DFT results

According to r2SCAN, C10H20O6 (space group P21) has an E<sub>g</sub> (r2SCAN, no SOC) of 6.04 eV.